Calculated properties

Ti3GaC2 in P63/mmc, Ga and Ti on each other's sites, charge: 0 by r2SCAN → formation energy of a close antisite pair 4.72 eV
HgCd7Te8 in F-43m, Cd and Hg on each other's sites, charge: 0 by r2SCAN+rVV10 → formation energy of a close antisite pair 0.00 eV
hexagonal InGaO₃ in #194, single Ga ↔ In site swap, charge: 0 by r2SCAN → formation energy of a close antisite pair 0.90 eV
U₃Ni₃Sn₄ in #220, single Sn ↔ U site swap, charge: 0 by r2SCAN → formation energy of a close antisite pair 2.48 eV
CuGa3P2Se2 in P-4m2, Cu and Ga on each other's sites, charge: 0 by r2SCAN → formation energy of a close antisite pair 0.53 eV
TiRu₃O₈ in #71, single Ru ↔ Ti site swap, charge: 0 by r2SCAN → formation energy of a close antisite pair -0.03 eV
Sr₃In₂P₄ in #58, single In ↔ Sr site swap, charge: 0 by r2SCAN+rVV10 → formation energy of a close antisite pair 2.38 eV
defect spinel Zn₂Ti₃O₈, single Ti ↔ Zn site swap, charge: 0 by r2SCAN → formation energy of a close antisite pair 1.37 eV
BaLu₂O₄ in #62, single Ba ↔ Lu site swap, charge: 0 by r2SCAN → formation energy of a close antisite pair 2.59 eV
Ba₂CaAg₂ in #127, single Ba ↔ Ca site swap, charge: 0 by r2SCAN → formation energy of a close antisite pair 0.14 eV
BaGe₂P₂ in #105, single Ba ↔ Ge site swap, charge: 0 by r2SCAN → formation energy of a close antisite pair 3.99 eV
ordered Sb₂Se₁.₅S₁.₅ in #26, single S ↔ Se site swap, charge: 0 by r2SCAN+rVV10 → formation energy of a close antisite pair -0.01 eV
Y₂Ir₃Ge₅ in #72, single Ge ↔ Ir site swap, charge: 0 by r2SCAN → formation energy of a close antisite pair 1.79 eV
dichromium boride in #140, single B ↔ Cr site swap, charge: 0 by r2SCAN → formation energy of a close antisite pair 3.78 eV
rhodium(III) sulfate in #148, single O ↔ S site swap, charge: 0 by r2SCAN (remark: ends as another defect, in which an exchanged atom lies far from the site that it was given) → formation energy of a close antisite pair 7.18 eV
HfNb₂Si₂ in #127, single Hf ↔ Nb site swap, charge: 0 by r2SCAN → formation energy of a close antisite pair 0.30 eV
ordered InAs₀.₂₅P₀.₇₅ in #38, single As ↔ In site swap, charge: 0 by r2SCAN+rVV10 → formation energy of a close antisite pair 3.24 eV
AgMg2InSe4 in I-42m, In and Mg on each other's sites, charge: 0 by r2SCAN+rVV10 → formation energy of a close antisite pair 0.30 eV
Ba7Ir12B12 in R-3m, B and Ir on each other's sites, charge: 0 by r2SCAN → formation energy of a close antisite pair 2.52 eV
Ca2PdGe3 in P6/mmm, Ge and Pd on each other's sites, charge: 0 by r2SCAN → formation energy of a close antisite pair 0.95 eV